First-principles data

monoclinic K2PbBi2O6 (potassium lead bismuth oxide) [C2/m] | r2SCAN | heat of formation -1.29 eV atom⁻¹